Simulation summary

Al1 Ga2 La3 Y3 Zn3 (space group Imm2) by PBEsol -> cell volume 574.7 Å³, number of formula units Z 2, volume per atom 23.95 Å³
Cs2 N2 O2 Sc3 (space group P21/m) by r2SCAN+rVV10 -> volume of the conventional unit cell (72 atoms) 2064 Å³